Calculated properties

Q: What does WC give for Zn2Mn3O8 [C2/m]?
A: The volume of the unit cell is 262.4 Å³, the number of formula units Z is 2 and the volume per atom is 10.09 Å³.

Q: What does r2SCAN give for PdSb2 [Pa-3]?
A: The cell volume V (12 atoms) is 277.8 Å³.

Q: What does PET-MAD-S 1.6+D3(BJ) (machine-learned potential) give for Ag$_8$SF$_6$ [R-3, No. 148]?
A: The conventional cell volume (hexagonal axes, Z = 3) is 708.2 Å³.

Q: What does r2SCAN give for NbAl5 [P6322]?
A: The unit cell volume is 191.7 Å³ and the number of atoms in the cell is 12.

Task: estimate the GFN1-xTB (tight binding) result for GeSiC$_2$ [P3m1, No. 156].
Answer: volume of the conventional unit cell 94.40 Å³ and number of formula units Z 2

Q: What does r²SCAN+D4 give for AlSb$_{24}$As$_7$S$_{48}$ [Cm, No. 8]?
A: The cell volume is 3931 Å³ and the number of formula units Z is 2.

Q: What does PET-MAD-S 1.6 (machine-learned potential) give for In$_2$Ga$_2$AsPSb$_2$ [Cm, No. 8]?
A: The unit cell volume is 447.8 Å³ and the number of formula units Z is 2.

Q: What does PBE give for MgZn$_2$Te$_3$ [P3m1, No. 156]?
A: The volume of the unit cell (6 atoms) is 186.7 Å³ and the volume per atom is 31.12 Å³.